First-principles data

Se₂SnSr [Cm]; DFT-HSE06; volume of the unit cell 240.0 Å³; number of formula units Z 2
Bi₂CaHfO₆ [R3]; DFT-HSE06; cell volume (hexagonal axes) 452.2 Å³; number of formula units Z 3